According to DFT-r2SCAN, calcium orthotellurate in R-3 has a phonon cutoff frequency of 748 cm^-1, a highest long-wavelength LO phonon frequency ωLO of 748 cm^-1, an average phonon frequency ⟨ω⟩ of 347 cm^-1, a first-moment Debye temperature of 665 K, a largest gap in the phonon spectrum of 82 cm^-1 and a zero-point energy (ZPE) of 64.5 meV per atom.
At the r2SCAN+U level, MgGe2VO6 in P2_1/c shows an electron effective mass in a direction tilted 2 degrees from the perpendicular to the ab plane of 0.41 m_0, an effective electron mass in the b direction of 0.48 m_0 and a conduction-band effective mass at 2° from the a axis of 0.50 m_0.